First-principles data

| formula | symmetry | theory | result |
|---|---|---|---|
| InGa2PaCl8 | P2/m | r2SCAN+rVV10 | effective density of states in the valence band at 300 K 6.5e+20 per cm³; energy separation ΔE to the next valence band 0.16 eV |
| CsEuBrCl₂ | P4/mbm | r2SCAN+rVV10 | effective density of states in the valence band at 300 K 1.1e+21 per cm³; valence-band separation E_v1 − E_v2 within the VBM spin channel 0.00 eV |
| Cs₂AlPu₃O₁₂ | R-3m | r2SCAN | effective density of states in the valence band at 300 K 1.7e+21 per cm³; valence-band separation E_v1 − E_v2 within the VBM spin channel 0.00 eV; absolute energy difference between the majority- and minority-spin VBMs 0.61 eV |
| CsK₂NpO₄ | C2/m | r2SCAN | effective density of states in the valence band at 300 K 7.8e+20 per cm³; valence-band separation E_v1 − E_v2 within the VBM spin channel 0.52 eV; absolute energy difference between the majority- and minority-spin VBMs 1.81 eV |